[r2SCAN+rVV10] Y4Te3S in Cmmm: E_above_hull = 54 meV/atom, atomization energy per atom = 5.22 eV/atom, D(E_F) = 0.37 per eV per atom, bare Sommerfeld coefficient = 7.04 mJ/(mol K²), calculated density = 5.92 g/cm3, formation energy with SOC = -1.720 eV/atom
[r2SCAN] La2VIr4Si3 in P-4m2, #115: E_above_hull = 12 meV/atom, atomization energy per atom = 6.53 eV/atom, D(E_F) = 0.44 per eV per atom, bare Sommerfeld coefficient = 10.3 mJ/(mol K²), calculated density = 11.06 g/cm3, formation energy with SOC = -1.016 eV/atom
[PBEsol+DMFT] La2NiCuSi4 in Amm2, #38, -1.2% (001) biaxial strain: coefficient of the T-linear term in the electronic heat capacity = 4.896 mJ/(mol K²)
[PBEsol+DMFT] SnV2S5Te in P3m1, #156, +0.5% (0001) biaxial strain: coefficient of the T-linear term in the electronic heat capacity = 43.605 mJ/(mol K²)